{"compound": "Mg4B6O13", "space_group": "I-43m", "system": "mobile electrons", "method": "r2SCAN with spin–orbit coupling", "600 K Seebeck coefficient when doped to 1e+18 carriers per cubic centimeter [μV K⁻¹]": -521, "600 K Seebeck coefficient when doped to 1e+19 carriers per cubic centimeter [μV K⁻¹]": -325, "600 K Seebeck coefficient when doped to 1e+20 carriers per cubic centimeter [μV K⁻¹]": -146, "600 K Seebeck coefficient when doped to 1e+21 carriers per cubic centimeter [μV K⁻¹]": -39}
{"compound": "Sr2Hf3O8", "space_group": "C2/m", "system": "La on Sr's site", "method": "r2SCAN with HSE06 band edges", "remark": "further charges may be stable", "trap level Et − Ev (1+/0) [eV]": 5.29, "trap depth Ec − Et (1+/0) [eV]": 0.67}
{"compound": "BiAuPd2", "space_group": "P4/mmm", "method": "r²SCAN", "Im ε_inter at ħω = 0.5 eV": 43, "Im ε_inter at ħω = 0.75 eV": 32, "Im ε_inter at ħω = 1 eV": 35, "Im ε_inter at ħω = 1.25 eV": 35, "Im ε_inter at ħω = 1.5 eV": 30, "Im ε_inter at ħω = 2 eV": 24}
{"compound": "LaScO2S", "space_group": "P4mm", "system": "holes", "method": "r2SCAN with spin–orbit coupling", "900 K Seebeck coefficient when doped to 1e+18 carriers per cubic centimeter [μV K⁻¹]": 726, "900 K Seebeck coefficient when doped to 1e+19 carriers per cubic centimeter [μV K⁻¹]": 528, "900 K Seebeck coefficient when doped to 1e+20 carriers per cubic centimeter [μV K⁻¹]": 334, "900 K Seebeck coefficient when doped to 1e+21 carriers per cubic centimeter [μV K⁻¹]": 161}